Q: What does r2SCAN+rVV10 give for Ba5Bi5Ga2 (space group C2/m)?
A: The formation energy from the elements is -0.89 eV atom⁻¹.

Task: estimate the rVV10 result for NiPdReSe6 (space group P312).
Answer: formation energy from the elements -0.12 eV atom⁻¹

Task: estimate the r2SCAN+rVV10 result for C26H34N4 (space group P-1).
Answer: formation energy from the elements -0.06 eV atom⁻¹

Q: What does r2SCAN+rVV10 give for Cu5FTe2 (space group P-1)?
A: The formation energy from the elements is -0.36 eV atom⁻¹.

Q: What does r²SCAN give for CCuTa4 (space group P-3m1)?
A: The formation energy from the elements is -0.13 eV atom⁻¹.

Task: estimate the PBEsol result for RuCu8 (space group I4/mmm).
Answer: formation energy from the elements 0.14 eV atom⁻¹

Q: What does r²SCAN give for Ga4Sn (space group I4/mmm)?
A: The formation energy from the elements is 0.13 eV atom⁻¹.

Task: estimate the r2SCAN+rVV10+SOC result for InLaPo2 (space group Amm2) (remark: doubtful: it includes the strain energy of another functional's geometry).
Answer: formation energy from the elements -1.00 eV atom⁻¹

Task: estimate the BLYP result for MgTi3 (space group Pm-3m).
Answer: formation energy from the elements 0.14 eV atom⁻¹

Q: What does r2SCAN+rVV10 give for La6P2Se3Te (space group C2/m)?
A: The formation energy from the elements is -2.09 eV atom⁻¹.

Task: estimate the MS0 result for CaMn2Sb2 (space group P2_1/m) (remark: doubtful: it includes the strain energy of another functional's geometry).
Answer: formation energy from the elements -0.32 eV atom⁻¹

Q: What does r2SCAN+rVV10 give for PmRb3Se6Tb2 (space group C2/m)?
A: The formation energy from the elements is -2.04 eV atom⁻¹.

Task: estimate the r2SCAN+rVV10 result for In4GaI5 (space group I4/m).
Answer: formation energy from the elements -0.42 eV atom⁻¹

Task: estimate the PET-OMAD-S (machine-learned potential) result for Cu3In (space group Pmmn).
Answer: formation energy from the elements -0.01 eV atom⁻¹

Q: What does revTPSS give for Nb2TcOs (space group Fm-3m)?
A: The formation energy from the elements is -0.27 eV atom⁻¹.

Q: What does OFR2 give for CdCuGaS3 (space group Cm) (remark: doubtful: it includes the strain energy of another functional's geometry)?
A: The formation energy from the elements is -0.66 eV atom⁻¹.